DFT results

At the PBEsol0 level, trigonal WMoAsPBr₂ (space group P3m1, #156) ((1,1) superlattice) shows a computed band gap of 1.41 eV.
At the r2SCAN meta-GGA level, orthorhombic Zr₃Ir₂CuGa₂Al (space group Amm2, #38) shows a mean Bader basin volume (Zr) of 13.4 Å³, a mean Bader basin volume (Ir) of 25.5 Å³, a mean Bader basin volume (Cu) of 18.4 Å³, a mean Bader basin volume (Ga) of 16.6 Å³ and a mean Bader basin volume (Al) of 9.6 Å³.
At the r2SCAN + spin-orbit coupling level, electrons in BaBPO5 (space group P3221) shows a Seebeck coefficient at 600 K (doping 1e+18 per cm³) of -493 μV/K, a Seebeck coefficient at 600 K (doping 1e+19 per cm³) of -297 μV/K and a Seebeck coefficient at 600 K (doping 1e+20 per cm³) of -123 μV/K.
At the HSE06 hybrid DFT level, Hf3ZrC2N2 (space group P4mm) (on the lattice of Hf3TiC2N2) shows a density of states within about 0.2 eV of the Fermi level of 0.156 states/eV per atom.
According to r2SCAN meta-GGA, a neutral silicon vacancy in tetragonal Sc₂CoSi₂ (space group P4/mbm, #127) (30-atom supercell) has a mean outward shift of the defect site's first shell of neighbours of -0.012 Å and a largest shift of a host atom of 0.195 Å.
At the r2SCAN+rVV10 level, cubic Cs₃TeF (space group Pm-3m, #221) shows a field gradient Vzz (Cs) of -6.99 ×10²¹ V/m², a field gradient's asymmetry (Cs) of 0.00, a quadrupole coupling size (Cs) of 0.580 MHz, a highest NQR line (Cs) of 0.124 MHz, a field gradient Vzz (Te) of 0.00 ×10²¹ V/m² and a field gradient Vzz (F) of 0.00 ×10²¹ V/m².
At the r2SCAN meta-GGA level, Ba4Mn2O7 (space group Cmce) shows a largest atomic moment of 3.10 μB, a magnetisation of 0.00 T and a lead of parallel spins over the best other order of -34 meV per magnetic atom.
According to HSE06 hybrid DFT, rhombohedral GeBi₂SeTe₃ (space group R3m, #160) (+2.4% (11-20) biaxial strain) has a computed band gap of 0.24 eV.
According to r2SCAN meta-GGA, tetragonal La₂Ir₄Sb₃As (space group P-4m2, #115) has a resistivity times mean free path along worst axis of 45.6 ×10⁻¹⁶ Ω m².
At the r2SCAN+rVV10 level, rhombohedral Hf₃ZrS₈ (space group R-3m, #166) (at a temperature of 300 K) shows a frequency below which heat is carried (50%) of 33 cm-1 and a frequency below which heat is carried (90%) of 102 cm-1.
According to r2SCAN+rVV10, monoclinic Hg₂As₃Cl (space group C2/c, #15) has a nearest neighbours (As–As) of 2.43 Å, a nearest neighbours (Hg–As) of 2.52 Å and a nearest neighbours (Hg–Cl) of 3.08 Å.
At the r2SCAN meta-GGA level, cubic NaBa₂AgH₆ (space group Fm-3m, #225) shows a mean electron effective mass of 0.54 electron masses.